Computed values

r²SCAN+rVV10 run on AlCuS₂ in Pna2₁ finished: unit cell volume = 290.9 Å³, number of atoms in the cell = 16
PBE+D3(BJ) run on InB₃N₄ in Pmm2 finished: unit cell volume = 91.19 Å³, number of atoms in the cell = 8
DFT (PBE) run on SnCu₄Ni in P6₃mc finished: unit cell volume (12 atoms) = 162.8 Å³, volume per atom = 13.57 Å³
DFT (PBEsol) run on hexagonal InNi₂ finished: unit cell volume (Z = 2) = 80.42 Å³, volume per atom = 13.40 Å³